First-principles data

Task: estimate the r2SCAN meta-GGA result for the (001) face of YCr2Si2 (I4/mmm) (top layer half a layer of Y, then Si).
Answer: magnetic moment within the atomic spheres of the uppermost Cr atoms 2.92 Bohr magnetons

Task: estimate the r2SCAN meta-GGA result for the (100) surface of EuRh2 (Fd-3m) (ending in half a plane of Rh over Eu).
Answer: magnetic moment within the atomic spheres of the uppermost Rh atoms 0.58 Bohr magnetons and magnetic moment within the atomic spheres of the uppermost Eu atoms 6.80 Bohr magnetons

Task: estimate the r2SCAN meta-GGA result for the (001) face of EuSn (Cmcm) (top layer half a layer of EuSn, then EuSn).
Answer: magnetic moment within the atomic spheres of the uppermost Eu atoms 6.92 Bohr magnetons

Q: What does r2SCAN+U give for the (11-2) face of MnVF5 (C2/c) (top layer 2 F, then F)?
A: The magnetic moment within the atomic spheres of the uppermost Mn atoms is 4.19 Bohr magnetons and the magnetic moment within the atomic spheres of the uppermost V atoms is 1.54 Bohr magnetons.

Task: estimate the r2SCAN+U result for the (011) face of Mn3(PO4)2 (manganous phosphate) (P21/c) (top layer half a layer of O, then Mn, half a layer of O and P).
Answer: magnetic moment within the atomic spheres of the uppermost Mn atoms 4.01 Bohr magnetons

Task: estimate the r2SCAN meta-GGA result for the (100) face of LaFe2AsN (Cmcm) (top layer LaFe2AsN, then LaFe2AsN).
Answer: magnetic moment within the atomic spheres of the uppermost Fe atoms 2.55 Bohr magnetons